Calculated properties

formula, symmetry, system, observed, functional, remark, result
ScMoO4Br, C2/m, -, -, hybrid DFT (HSE06), -, calculated energy gap 3.46 eV
CsK2Br3, Immm, "(010) surface plane, thickness t = 13.7 Å", -, PET-OMat-S (machine-learned potential), -, surface formation energy 0.07 J/m2
Na2PtPaO6, R-3, -, -, DFT (r2SCAN), -, total DOS at the Fermi energy calculated with SOC 0.40 per eV per atom
TlMnPuCl6, P-31c, -, -, r2SCAN+U+rVV10, -, E above hull 62 meV per atom; theoretical density 4.37 g cm⁻³; formation energy per atom including spin-orbit coupling -1.808 eV per atom
Nb2RuCu3, P63/mmc, -, -, DFT-PBEsol, -, bulk modulus 208 GPa
MnV5O12, C2, "(110) surface plane, terminated by O (out of VO2) over V, half a layer of O and O", -, DFT (r2SCAN), -, work function φ 6.06 eV
NbS2Br2, C2/m, -, -, r2SCAN+rVV10, -, pressure coefficient of the band gap dE_g/dP -50.8 meV/GPa; calculated change in band gap per unit volumetric strain 1.10 eV; calculated V(∂E_g^dir/∂V) 1.00 eV; B 21.6 GPa
Pd3AuAl2, P21/m, -, -, DFT (r2SCAN), -, bulk modulus 169 GPa
corundum-type In2O3, -, -, "band gap = 3.0 eV (corundum type, approximate)", r2SCAN+U, -, calculated energy gap 1.80 eV
MgAuO2, Cmmm, free holes, -, HSE06 with spin–orbit coupling, -, S at carrier concentration 1e+18 cm⁻³ and T = 900 K 154 μV K⁻¹; S at carrier concentration 1e+19 cm⁻³ and T = 900 K 169 μV K⁻¹; S at carrier concentration 1e+20 cm⁻³ and T = 900 K 155 μV K⁻¹
MgAu11, Cmmm, -, -, DFT (r2SCAN), -, calculated energy gap 0.00 eV
YV6Ge6, P6/mmm, -, -, DFT (r2SCAN), "metallic, and in good metals electrons carry most of the heat", "Wiedemann–Franz electronic thermal conductivity at room temperature 21 W/(m·K); B/G ratio 1.41; longitudinal sound velocity v_L 6.62 km s⁻¹; transverse sound velocity 4.00 km s⁻¹; v_m 4.42 km s⁻¹; Θ_D 529 K; κ_ph,min 1.3 W/(m·K)"
Be2Zn2STe3, R3m, -, -, r2SCAN+D4, -, m_h* (harmonic average over directions) 0.327 m0
sinoite (Si2ON2), -, vanadium atom occupying a Si lattice site, -, DD-RSH-CAM, -, (0/+1) charge transition level below the CBM 6.57 eV; (-1/0) charge transition level above the VBM 3.83 eV; (-1/0) charge transition level below the CBM 4.30 eV; (-2/-1) charge transition level above the VBM 7.05 eV
MnFe(PO4)2, P21/m, -, -, r2SCAN+U, -, m_e* along b 0.71 m0; electron effective mass along [100] 16 m0
Sr5Cu2O8, I4/mmm, -, -, DFT (r2SCAN), -, mean Sr Bader volume 15.9 Å3; mean Cu Bader volume 10.7 Å3; mean O Bader volume 13.9 Å3
Rb2Li2Cd2Se3S, C2, -, -, optB88-vdW, doubtful: it includes the strain energy of another functional's geometry, excess enthalpy over a mechanical mixture of I-4m2 RbLiCdS2 and I-4m2 RbLiCdSe2 2.827 meV per atom
Hf4Rh3Zn, I4/mmm, -, -, DFT (r2SCAN), -, real part of the dielectric constant at a wavelength of 633 nm -2.9; absorptive part ε_2 of the complex permittivity for 633 nm light 13
CaScAu4Al2, R-3m, "neutral Sc on the Ca site, 32-atom simulation cell", -, DFT (r2SCAN), -, average nearest-neighbor outward relaxation at the defect site -0.080 Å; maximum atomic displacement in the host lattice 0.143 Å
SrNb2O6, P63/mcm, -, "SrNb2O6 (monoclinic, P21/c): density = 5.11 g/cm³ (298 K)", DFT (r2SCAN), -, E above hull 39 meV per atom; cohesive energy 6.62 eV per atom; theoretical density 4.71 g cm⁻³
Cs2ZrSe3, Cmcm, -, -, r2SCAN+rVV10, -, pressure coefficient of the band gap dE_g/dP -84.9 meV/GPa; calculated change in band gap per unit volumetric strain 1.91 eV; calculated V(∂E_g^dir/∂V) 1.91 eV; B 22.5 GPa
PuC10O2N2H10Cl4, P-1, -, -, r2SCAN+rVV10 shifted to the HSE06 gap, -, photon energy at which the direct absorption coefficient reaches 1 μm⁻¹ 3.57 eV; calculated absorption onset energy minus bandgap 0.51 eV; photon energy at which the direct absorption coefficient reaches 10 μm⁻¹ 3.92 eV; direct absorption coefficient at 589 nm 0.00 per μm; maximum theoretical PV efficiency for a 0.5-micrometer-thick absorber (direct absorption only) 1.3 %
ScIn(BO3)2, R-3, missing O atom, -, r2SCAN with HSE06 band edges, -, number of unpaired spins in charge state +2 0.00; number of unpaired spins in charge state 0 0.00; number of unpaired spins in charge state -1 1; number of unpaired spins in charge state -2 0.00
Cu2PS5, P1, -, -, r2SCAN+rVV10, -, "B/G ratio 1.74; longitudinal sound velocity v_L 4.12 km s⁻¹; transverse sound velocity 2.35 km s⁻¹; v_m 2.61 km s⁻¹; Θ_D 286 K; κ_ph,min 0.66 W/(m·K)"